## tetragonal AgGaSiS₄ [I4̄], Ni_Ga defect
r²SCAN with HSE06 band edges results
remark: further charges may be stable
no. of unpaired electrons for defect charge +1: 4
no. of unpaired electrons for defect charge 0: 3
no. of unpaired electrons for defect charge -1: 2
no. of unpaired electrons for defect charge -2: 1

## monoclinic In₃AsSe₃ [Cm], Sb_Se defect, Wyckoff site 2a, x = 0.68, y = 0, z = 0.53
r²SCAN+rVV10 with HSE06 band edges results
remark: further charges may be stable
no. of unpaired electrons for defect charge 0: 1
no. of unpaired electrons for defect charge -1: 0.00

## SrSc2O4 [Pnma], Li on Sr's site
r²SCAN with HSE06 band edges results
no. of unpaired electrons for defect charge +1: 0.00
no. of unpaired electrons for defect charge 0: 1
no. of unpaired electrons for defect charge -1: 0.00

## rhombohedral ZnPdF₆ (zinc palladium fluoride) [R3̄], Li_Zn defect
r²SCAN with HSE06 band edges results
remark: further charges may be stable
no. of unpaired electrons for defect charge 0: 1
no. of unpaired electrons for defect charge -1: 0.00

## MgB7 [Imma], C on B's site, site 8h at 0 0.14 0.38
r²SCAN with HSE06 band edges results
no. of unpaired electrons for defect charge +1: 0.00
no. of unpaired electrons for defect charge 0: 1

## monoclinic NaVO₂F₂ [P2₁], Va_F defect, Wyckoff site 2a, x = 0.36, y = 0.5, z = 0.24
r²SCAN with HSE06 band edges results
remark: further charges may be stable
no. of unpaired electrons for defect charge +1: 0.00
no. of unpaired electrons for defect charge 0: 1

## As2SO6 [P21212], Cr on As's site
r²SCAN+rVV10 with HSE06 band edges results
no. of unpaired electrons for defect charge +2: 1
no. of unpaired electrons for defect charge +1: 2
no. of unpaired electrons for defect charge 0: 3
no. of unpaired electrons for defect charge -1: 4
no. of unpaired electrons for defect charge -3: 2

## K4Ru2OCl10 [I4/mmm], F on O's site
r²SCAN+rVV10 with HSE06 band edges results
no. of unpaired electrons for defect charge +1: 4
no. of unpaired electrons for defect charge 0: 3

## triclinic C₂₂H₈F₈ [P1̄], S_F defect, crystallographic site 2i, (x, y, z) = (0.49, 0.99, 0.35)
r²SCAN+rVV10 with HSE06 band edges results
remark: further charges may be stable
no. of unpaired electrons for defect charge 0: 1
no. of unpaired electrons for defect charge -1: 0.00

## orthorhombic HgCd₂SeS₂ [Cmc2₁], Va_Hg defect
r²SCAN+rVV10 with HSE06 band edges results
remark: further charges may be stable
no. of unpaired electrons for defect charge +2: 0.00
no. of unpaired electrons for defect charge -1: 1
no. of unpaired electrons for defect charge -2: 0.00

## triclinic BaY₂Si₂O₇F₂ [P1̄], N_O defect, crystallographic site 2i, (x, y, z) = (0.32, 0.07, 0.35)
r²SCAN with HSE06 band edges results
no. of unpaired electrons for defect charge +1: 0.00
no. of unpaired electrons for defect charge 0: 1
no. of unpaired electrons for defect charge -1: 0.00

## triclinic Ba₃Al₄O₉ (barium aluminum oxide) [P1̄], Si_Al defect, crystallographic site 2i, (x, y, z) = (0.26, 0.72, 0.43)
r²SCAN with HSE06 band edges results
remark: further charges may be stable
no. of unpaired electrons for defect charge +1: 0.00
no. of unpaired electrons for defect charge 0: 1

## MgSnN2 [I-42d], Co on Sn's site
r²SCAN with HSE06 band edges results
no. of unpaired electrons for defect charge +2: 1
no. of unpaired electrons for defect charge +1: 0.00
no. of unpaired electrons for defect charge 0: 5
no. of unpaired electrons for defect charge -1: 4

## monoclinic SrYF₅ (strontium yttrium fluoride) [C2/c], Y_Sr defect
r²SCAN with HSE06 band edges results
no. of unpaired electrons for defect charge +1: 0.00
no. of unpaired electrons for defect charge 0: 1
no. of unpaired electrons for defect charge -1: 0.00
no. of unpaired electrons for defect charge -2: 1

## tetragonal GeS₂ (germanium disulphide) [P4₂/nmc], Sb_Ge defect
r²SCAN+rVV10 with HSE06 band edges results
no. of unpaired electrons for defect charge +1: 0.00
no. of unpaired electrons for defect charge 0: 1
no. of unpaired electrons for defect charge -1: 0.00

## CrVO4-type indium orthovanadate, Va_O defect, Wyckoff site 8f, x = 0, y = 0.25, z = 0.05
r²SCAN with HSE06 band edges results
no. of unpaired electrons for defect charge +2: 0.00
no. of unpaired electrons for defect charge +1: 1
no. of unpaired electrons for defect charge 0: 0.00
no. of unpaired electrons for defect charge -1: 1